Computed values

Sn2MgCa2BaO8 (No. 147) | optPBE-vdW | cell volume (Z = 1) 210.5 Å³
Re2ScO6 (No. 14) | r²SCAN | volume of the conventional unit cell 200.3 Å³ | number of formula units Z 2
TaPd2Cu (Pmmn) | r²SCAN | volume of the conventional unit cell 116.4 Å³ | number of formula units Z 2
Na2Te2O5 (No. 15) | r²SCAN+rVV10 | unit cell volume 1060 Å³ | number of atoms in the cell 72
GdRu12C6 (R-3m) | PBE+U | cell volume V (hexagonal axes, 57 atoms) 697.1 Å³
SbAsO2F2 (No. 1) | HSE06+D3(BJ) | volume of the conventional unit cell (6 atoms) 101.4 Å³
Al2Li3 (No. 194) | r²SCAN+rVV10 | conventional cell volume 182.2 Å³ | number of atoms in the cell 10
RbCsO2 (No. 44) | r²SCAN | volume of the conventional unit cell 194.3 Å³ | number of formula units Z 2
Sc3P2Se (Immm) | AM05 | cell volume V (12 atoms) 224.4 Å³ | volume per atom 18.70 Å³
GdScO2 (R-3m) | r²SCAN | cell volume V (hexagonal axes) 208.6 Å³ | number of formula units Z 3
MoSiGe (P3212) | GGA-PBEsol | unit cell volume 126.1 Å³ | number of atoms in the cell 9
MgTe (No. 216) | r²SCAN+rVV10 | cell volume V (Z = 4) 266.9 Å³ | volume per atom 33.37 Å³
Sc3Al5O12 (Ia-3d) | r²SCAN | cell volume 1590 Å³ | number of atoms in the cell 160
Al8Cu4Ag4OTe15 (No. 1) | HSEsol | unit cell volume (Z = 1) 893.1 Å³ | volume per atom 27.91 Å³
AgPd2Ge (No. 123) | MACE-MPA-0 (machine-learned potential) | unit cell volume (4 atoms) 63.75 Å³ | volume per atom 15.94 Å³
Ta8Pt (Fmmm) | PET-MAD-S 1.6 (machine-learned potential) | unit cell volume (Z = 4) 633.7 Å³